Calculated properties

Calculations on Ti2Pt2InBi in Fdd2 with r²SCAN0 yield a calculated largest eigenvalue gap in the neighborhood of the Fermi level of 1.991 eV and a calculated energy of the lowest unoccupied state relative to the highest occupied state of 1.991 eV. Calculations on SrN2 in I4/mmm, tetragonal with r2SCAN yield a Sr root mean square displacement (1D RMSD) at 298 K of 0.089 Å and a N root mean square displacement (1D RMSD) at 298 K of 0.101 Å. Calculations on Ca2Pt2Si3 in Cmcm, orthorhombic with r2SCAN yield a σ_abs/V for a small spherical nanoparticle in water at λ = 400–700 nm of 13 μm²/μm³ and a σ_abs/V for a small spherical nanoparticle in water at λ = 700–1350 nm of 6.1 μm²/μm³. With r2SCAN, we obtain for a sheet of Zr2TaS6 in C2/m, monoclinic (2-layer-thick film) an electronic DOS in a window of about ±0.2 eV centered on the Fermi energy of 0.333 states/eV per atom.